DFT results

AgH3NBr (P21/m) / r2SCAN / cell volume (Z = 2): 169.2 Å³ / volume per atom: 14.10 Å³
SbNO (#24) / vdW-DF2 / cell volume: 254.8 Å³ / number of atoms in the cell: 12
Ti2TaMo2 (R-3m) / r2SCAN / cell volume (hexagonal axes): 246.2 Å³ / number of atoms in the cell: 15
Th2CN4 (#2) / r²SCAN+rVV10 / cell volume (Z = 1): 106.3 Å³
Co2Sr6C6P5N (#6) / r²SCAN50 / cell volume (Z = 1): 434.9 Å³
Zr3SiS (#63) / r2SCAN / cell volume: 388.1 Å³ / number of formula units Z: 4 / volume per atom: 19.40 Å³
ZnSc2Zr3 (#123) / PBEsol / cell volume: 126.0 Å³ / number of atoms in the cell: 6 / volume per atom: 21.00 Å³
SnAgLi2 (#225) / PBEsol / cell volume (Z = 4): 266.1 Å³
TiPdAlAs (Pmn21) / PBE / cell volume: 136.7 Å³ / number of atoms in the cell: 8
AuSb2 (#225) / revPBE+D3(BJ) / cell volume (12 atoms): 306.2 Å³
CaCP2 (#166) / r2SCAN / cell volume (hexagonal axes): 324.4 Å³ / number of atoms in the cell: 12 / volume per atom: 27.03 Å³
NbZr5C6 (#12) / r2SCAN / cell volume: 305.3 Å³ / number of formula units Z: 2
C14H16ClNO2 (P21) / r²SCAN+rVV10 / cell volume (68 atoms): 616.1 Å³
LaNi2RhGa4 (R-3m) / r2SCAN / cell volume (hexagonal axes): 398.9 Å³ / number of atoms in the cell: 24
Cr2ThSi2 (#139) / r2SCAN / cell volume (10 atoms): 179.5 Å³
CoCdLiF6 (#15) / PBE+U / cell volume: 449.3 Å³ / number of formula units Z: 4